Computed values

According to HISS, TaCo3 (space group P63/mmc) has a D(E) averaged from about 0.2 eV below to about 0.2 eV above E_F of 0.428 states/eV per atom.

At the HSE level, MgScInAl (space group Pmmm) shows a D(E) averaged from about 0.2 eV below to about 0.2 eV above E_F of 0.254 states/eV per atom, a Fermi-surface average of v_F of 8.724 10⁵ m/s, a G_VRH of 54.09 GPa, an E_VRH of 128.6 GPa, a Voigt-Reuss-Hill Poisson ratio ν_VRH of 0.189 and a longitudinal wave velocity of the polycrystalline aggregate of 5.710 km s⁻¹.

According to HSE, AlZnCu4Zr2 (space group P-3m1, trigonal) (with the lattice vectors of Zr2Ni4ZnAl) has a D(E) averaged from about 0.2 eV below to about 0.2 eV above E_F of 0.356 states/eV per atom.

According to AM05, Fe2LaGe (space group P63/mmc, hexagonal) has a D(E) averaged from about 0.2 eV below to about 0.2 eV above E_F of 0.678 states/eV per atom, a spin polarisation near the Fermi level of 3.04 % and a maximum local spin moment of 1.368 Bohr magnetons.

At the HSE level, La4N3 (space group I4/mmm, tetragonal) shows a D(E) averaged from about 0.2 eV below to about 0.2 eV above E_F of 0.318 states/eV per atom.

According to BLYP, a (0001) slab of Ni2Co (~12 Å slab cut parallel to {111} of the cubic parent structure, with Fe occupying the outermost Ni sites) has a D(E) averaged from about 0.2 eV below to about 0.2 eV above E_F of 1.384 states/eV per atom, a spin polarisation near the Fermi level of -69.60 % and a maximum local spin moment of 2.528 Bohr magnetons.

At the r²SCAN level, MoVZrN3 (space group I4mm, tetragonal) (remark: doubtful: a missing or small moment may come from starting with too little spin, or none) shows a D(E) averaged from about 0.2 eV below to about 0.2 eV above E_F of 0.419 states/eV per atom.

At the DFT-LDA level, Cd2SrSi2 (space group I4/mmm, tetragonal) shows a D(E) averaged from about 0.2 eV below to about 0.2 eV above E_F of 0.255 states/eV per atom.